Calculations on Ba7Pt(BO3)6 in R-3 (at 600 K) with r2SCAN meta-GGA yield a lattice thermal conductivity within one 100 nm grain (a) of 0.83 W/(m K), a lattice thermal conductivity within one 100 nm grain (b) of 0.83 W/(m K) and a lattice thermal conductivity within one 100 nm grain (c) of 0.94 W/(m K).